First-principles data

Q: What does r2SCAN give for Ba5O14Ta4 (Amm2, No. 38)?
A: The net spin moment is 0.00 μB/atom.

Task: estimate the r2SCAN+rVV10 result for Cs2MnPo2 (Ibam, No. 72).
Answer: net spin moment 0.00 μB/atom

Q: What does r2SCAN give for CoTi2S4 (Fd-3m)?
A: The net spin moment is 0.14 μB/atom.

Q: What does r2SCAN+rVV10 give for RbLiS (P4/nmm)?
A: The net spin moment is 0.00 μB/atom.

Task: estimate the r2SCAN+rVV10 result for CuNb2S4 (P3m1, No. 156).
Answer: net spin moment 0.02 μB/atom

Task: estimate the r2SCAN result for CsTe5UZr (Pmma, No. 51) (under +2.25% shear between [001] and [010]) (remark: doubtful).
Answer: net spin moment 0.26 μB/atom

Experiment gives CFe3 (cementite, Pnma) a saturation moment per atom of 1.2 μB (291 K, average per Fe atom at 18 C).
Q: What does r2SCAN give for epsilon-CFe3?
A: The net spin moment is 1.75 μB/atom.

Task: estimate the r2SCAN result for CGaMnV (P-3m1, No. 164).
Answer: net spin moment 0.61 μB/atom

Q: What does BEEF-vdW give for Cu4IrNi3 (Cmm2, No. 35)?
A: The net spin moment is 0.18 μB/atom.

Task: estimate the r2SCAN+rVV10 result for CrSb2Se6Tl3 (C2/m, No. 12).
Answer: net spin moment 0.25 μB/atom

Q: What does PBEsol give for Fe6NiPtN2 (I4/mmm)?
A: The net spin moment is 1.56 μB/atom.

Q: What does r2SCAN+rVV10 give for Br2Cl3Pu2 (C2/m, No. 12)?
A: The net spin moment is 1.57 μB/atom.

Task: estimate the TASK result for Ca3HfMn2O9 (P-3m1, No. 164) (keeping the Sr3HfMn2O9 lattice).
Answer: net spin moment 0.00 μB/atom

Q: What does r2SCAN give for CaSc2O4 (Pnma)?
A: The net spin moment is 0.00 μB/atom.

Q: What does HSE06 give for LaLi3Nb2O12Ti2 (R3, No. 146)?
A: The net spin moment is 0.00 μB/atom.

Q: What does r2SCAN+rVV10 give for S2Se2TiV (P-3m1, No. 164) (keeping the HfVS2Se2 lattice)?
A: The net spin moment is 0.17 μB/atom.

Q: What does r2SCAN+rVV10 give for Am2Cl6K (P-31m, No. 162)?
A: The net spin moment is 1.44 μB/atom.

Task: estimate the LDA+SOC result for IrO4Pd (Cmmm, No. 65) (+2.25% biaxial strain parallel to (001)).
Answer: net spin moment 0.00 μB/atom

Q: What does r2SCAN give for Co2GaLa (R-3m, No. 166)?
A: The net spin moment is 0.00 μB/atom.

Q: What does r2SCAN give for CuGa2NiRh4 (P4/mmm, No. 123)?
A: The net spin moment is 0.30 μB/atom.

Q: What does r2SCAN give for AsCuMn (P4/nmm, No. 129) (-2% biaxial strain parallel to (001)) (remark: not the ground state; doubtful: it relaxed to a cell whose proportions differ from the given one's by over 8%)?
A: The net spin moment is 1.44 μB/atom.

Task: estimate the r2SCAN result for PtSbV6 (Pm-3, No. 200).
Answer: net spin moment 0.00 μB/atom

Task: estimate the r2SCAN result for GaLaZn3 (I4mm, No. 107).
Answer: net spin moment 0.00 μB/atom

Q: What does PBEsol give for CoGa4Mn3 (P4/mmm, No. 123) (+1% biaxial strain parallel to (110))?
A: The net spin moment is 0.90 μB/atom.

Task: estimate the r2SCAN result for CuFe4Ru7Sn4 (P-43m, No. 215).
Answer: net spin moment 1.09 μB/atom

Q: What does r2SCAN give for defect chalcopyrite CdGa2Te4 (I-4, No. 82)?
A: The net spin moment is 0.00 μB/atom.

Q: What does r2SCAN give for Mg4O24Sc3Si8 (P2, No. 3)?
A: The net spin moment is 0.00 μB/atom.

Q: What does r2SCAN+rVV10 give for HfCo2Ag (P4/mmm)?
A: The net spin moment is 0.22 μB/atom.

Task: estimate the r2SCAN+rVV10 result for Ba6H6O6W (R-3, No. 148).
Answer: net spin moment 0.00 μB/atom

Task: estimate the r2SCAN result for AuGaO5Si (P1, No. 1).
Answer: net spin moment 0.00 μB/atom

Task: estimate the TM result for Co3Ga3HfNi3Zr2 (Imm2, No. 44).
Answer: net spin moment 0.45 μB/atom

Q: What does r2SCAN give for MgHf2Ti2 (Cmmm)?
A: The net spin moment is 0.00 μB/atom.